DFT results

When Ba on Rb's site in RbMoO3(IO3) in Pna21 (in equilibrium with the phases into which the crystal would decompose) is calculated with r²SCAN with HSE06 band edges (remark: further charges may be stable), the defect formation energy at mid-gap is 0.66 eV. We ran r²SCAN+rVV10 on LaBrClF in R3m and found that its calculated minimum direct energy gap is 4.47 eV. When VRuCoCd in P4mm is calculated with DFT-r2SCAN, the density of states N(E) averaged over approximately E_F ± 0.2 eV is 0.492 states/eV per atom, the shear modulus (VRH average) is 75.90 GPa, the Hill-averaged Young's modulus is 199.8 GPa, the C11 is 306.1 GPa, the C12 is 145.8 GPa and the C13 is 141.5 GPa. We ran DFT-r2SCAN on Sc₆PtAu₅ in Immm and found that its formation energy is -0.93 eV per atom. We ran DFT-r2SCAN on CaAgIn₃ in I4mm and found that its incompressibility is 53 GPa. When BaTi₄S₈ in R3̄m is calculated with WC (remark: doubtful: it includes the strain energy of another functional's geometry), the formation energy is -1.76 eV per atom. We ran r²SCAN+U on HfTiO2 in Imm2 and found that its shear modulus μ is 168 GPa and its elastic modulus is 407 GPa. When C₁₆H₁₄N₂O₅ in P1̄ is calculated with DFT-HSE06, the calculated bandgap is 1.67 eV. We ran r²SCAN+rVV10 shifted to the HSE06 gap on Ta₂Se₃S₆ in P1̄ and found that its refractive index in the long-wavelength limit is 3.06, its ε_∞ is 9.37, its index of refraction n for 589 nm light is 3.79, its Δn(λ → ∞) is 0.529, its 589 nm birefringence is 1.176 and its direct-transition absorption onset at α = 1 × 10⁴ cm⁻¹ is 1.46 eV. We ran DFT-r2SCAN on AgMnZrS4 in Imma and found that its valence-band separation E_v1 − E_v2 within the VBM spin channel is 0.30 eV. When BaPbSiS₄ in P2₁/m is calculated with r²SCAN shifted to the HSE06 gap with spin–orbit coupling, the refractive index in the long-wavelength limit is 2.47, the ε_∞ is 6.12, the index of refraction n for 589 nm light is 2.64, the Δn(λ → ∞) is 0.084, the 589 nm birefringence is 0.098 and the constringence is 11. When KBeScTe₃ in Cmcm is calculated with r²SCAN+rVV10, the K 3p electron count per atom (filled states) is 6.0, the K 3p-band center vs. VBM (occupied states) is -14.31 eV, the Sc 3d electron count per atom (filled states) is 1.7, the Sc 3d-band center vs. VBM (occupied states) is -2.40 eV, the Te 5s electron count per atom (filled states) is 1.7 and the Te 5s-band center vs. VBM (occupied states) is -10.86 eV. When Ca2Rh3Ga in R-3m is calculated with DFT-r2SCAN (remark: metallic, and in good metals electrons carry most of the heat), the B/G ratio is 2.46, the v_l is 5.05 km s⁻¹, the transverse elastic wave velocity v_t is 2.59 km s⁻¹, the average sound speed v_avg is 2.90 km s⁻¹, the Debye temperature is 332 K and the minimum phonon thermal conductivity is 0.84 W/m-K. When Li₂W₂O₇ (lithium ditungstate) in P1̄ is calculated with r²SCAN with spin–orbit coupling, the valence-band spin splitting is 0.00 meV, the VB spin-splitting coefficient α is 0.00 eV Å, the conduction-band spin splitting Δ_c is 0.00 meV and the SOC-induced spin-splitting parameter α (conduction band) is 0.00 eV Å. We ran DFT-r2SCAN on NdCu₂Ge₂(104) in I4/mmm and found that its γ_surf is 1.18 J/m². We ran r²SCAN with HSE06 band edges on Hg on the Ag site in Ag₂HgGeS₄ in Pc (on the 2a site, fractional coordinates 0.23, 0.32, 0.75) and found that its trap level E_t − E_v (+/0) is 1.52 eV and its trap depth E_c − E_t (+/0) is 0.01 eV. When Mg₂NbRh₄In in P4/mmm is calculated with r²SCAN+SOC, the density of states N(E) averaged over approximately E_F ± 0.4 eV is 0.311 states/eV per atom. We ran r²SCAN+rVV10 with HSE06 band edges on interstitial Li in HfI4 in C2/c (remark: further charges may be stable) and found that its number of unpaired electrons in the +1 charge state is 0.00 and its number of unpaired electrons in the 0 charge state is 1. When HfTaS₃Se in P3m1 is calculated with r²SCAN+rVV10, the min. optical phonon freq. at Γ (imag. as negative) is 24.42 1/cm. We ran r²SCAN+D3(BJ) on a sheet of ScSbSe2Te in Cm (1 layer) and found that its cleavage energy is 0.32 J/m². When tetragonal tungstia in P4/nmm is calculated with DFT-HSE06, the ε_∞ is 5.21, the optical index n is 2.28, the refractive index anisotropy (Δn) is 0.402, the sub-gap reflectivity R is 0.153 and the clamped-ion polarisability is 7.77 Å³ per formula unit. In the lab, WO3 (P21/c) shows an electronic permittivity of 5 (300 K), a refractive index of 2.5 (single crystal, 298 K, mean of principal indices, modified Chaulnes method) and a size of the birefringence of 0.42 (single crystal, 298 K, maximum birefringence, modified Chaulnes method). When CaAuAs in P-6m2 (-1.2% uniaxial strain along [1-100]) is calculated with DFT-r2SCAN, the density of states N(E) averaged over approximately E_F ± 0.2 eV is 0.235 states/eV per atom, the average Fermi velocity is 4.395 10⁵ m/s, the strain energy is 0.965 meV/atom and the uniaxial stress σ (positive in tension) is -1.169 GPa. We ran r²SCAN+rVV10 on Ba₆As₃P(001) in P2₁/c (top layer half a layer of Ba₂As₂, then 2 Ba, from the bulk band edges) and found that its conduction band minimum below the vacuum level is 1.74 eV. When NiIr₂Zn in C2/m is calculated with DFT-r2SCAN, the Curie temperature T_C is 242 K, the mean-field transition temperature T_MF is 312 K, the Weiss temperature θ_W is 306 K and the bandwidth of spin-wave excitations is 490 meV. We ran DFT-r2SCAN on Sc5MgGa4 in P4/mmm and found that its interband contribution to ε_2 at 0.5 eV is 17, its interband contribution to ε_2 at 0.75 eV is 20, its interband contribution to ε_2 at 1 eV is 29, its interband contribution to ε_2 at 1.25 eV is 48, its interband contribution to ε_2 at 1.5 eV is 40 and its interband contribution to ε_2 at 2 eV is 24. When C₁₂H₂₄AgI₃S₆ in C2/m is calculated with r²SCAN+rVV10, the avg. Bader charge (Ag) is 0.45 e, the avg. Bader charge (C) is -0.10 e, the avg. Bader charge (H) is 0.06 e, the avg. Bader charge (S) is 0.00 e and the avg. Bader charge (I) is -0.24 e. We ran optB88-vdW on a Ti-for-Sc substitution (next to 3 As, 3 Ga and 2 Sc) in Sc₁₀Ga₃As₃ in P6̄2m (doped with 5% titanium) (remark: doubtful: the average over energy may be far from the value at the Fermi level itself, and can even change the other way) and found that its density of states N(E) averaged over approximately E_F ± 0.4 eV is 0.812 states/eV per atom. When H vacancy in CaBr2·6H2O in P321 (site 6g at 0.1 0.42 0.1, in the growth that favours it most) is calculated with r²SCAN+rVV10 with HSE06 band edges, the defect formation energy of the +1 charge state for E_F at the valence band edge is 1.12 eV, the defect formation energy of the 0 charge state for E_F at the valence band edge is 2.10 eV and the defect formation energy of the -1 charge state for E_F at the valence band edge is 3.18 eV. We ran DFT-r2SCAN on La3IrC4 in C2/m and found that its L* (CIELAB colour) is 68, its colour parameter a* is 9, its colour coordinate b* is 4 and its chroma C* is 10. We ran DFT-r2SCAN on Sc₃MgAl in Cmcm and found that its shortest Sc–Al bond length is 2.99 angstrom and its shortest Sc–Mg bond length is 3.01 angstrom. We ran r²SCAN+rVV10 shifted to the HSE06 gap on C18H10Cl2O2S2 in P-1 and found that its refractive index at 589 nm in a direction 41° from the a axis is 2.52, its n(589 nm) at 47° from c is 1.87 and its 589 nm refractive index along an indicatrix axis inclined at 34° to b is 2.21. When HfSn3S6Se2 in P3m1 is calculated with r²SCAN+rVV10, the directionally averaged hole effective mass (harmonic mean) is 0.524 m_e.